| crystal | space group | case | method | remark | relative energy vs. the sphalerite-type polymorph [meV atom⁻¹] |
|---|---|---|---|---|---|
| 2H-SiC | P63mc, #186 | started as wurtzite | GGA-PBEsol | - | 2.03 |
| ZnSe | Fm-3m | - | WC | doubtful: it includes the strain energy of another functional's geometry | 256.5 |